DFT results

MACE-MPA-0 (machine-learned potential) gives stannite CZSiS (I-42m) a volume of the unit cell of 295.4 Å³, a number of formula units Z of 2 and a volume per atom of 18.46 Å³. HSE06+D3 gives C6H12N2S4 (P-1) a volume of the unit cell (Z = 1) of 261.8 Å³. r2SCAN+rVV10 gives KAgYBr6 (C2) a volume of the unit cell (18 atoms) of 608.6 Å³. r2SCAN+U+rVV10 gives Ruddlesden–Popper Sr3V2O7 a volume of the unit cell of 299.5 Å³ and a number of formula units Z of 2. r2SCAN+D3(BJ) predicts that Tl3AlGa2S3Se3 (Cm) has a volume of the unit cell of 616.4 Å³ and a number of atoms in the cell of 24. GGA-PBE gives In2GaAlO6 (R3) a volume of the unit cell (hexagonal axes) of 329.8 Å³, a number of atoms in the cell of 30 and a volume per atom of 10.99 Å³. r²SCAN gives AgMg(SO4)2 (P21/c) a volume of the unit cell (24 atoms) of 300.2 Å³. r²SCAN gives MnPt12Sn3 (P4/mmm) a volume of the unit cell (16 atoms) of 255.7 Å³ and a volume per atom of 15.98 Å³.